1. BaAcBiO4 (Imma): r²SCAN barium 5p occupation number per atom 5.8, VBM-referenced center of mass of the occupied Ba 5p partial DOS -11.51 eV, bismuth 6s occupation number per atom 1.8, VBM-referenced center of mass of the occupied Bi 6s partial DOS -8.33 eV, bismuth 6p occupation number per atom 1.3, VBM-referenced center of mass of the occupied Bi 6p partial DOS -3.52 eV
2. Y6AsP2Se3 (C2/m): r²SCAN G-modulus 55.3 GPa, Young's modulus 136 GPa, Poisson's ratio 0.23, calculated density 5.28 g cm⁻³, incompressibility K 83.5 GPa, universal anisotropic index 0.67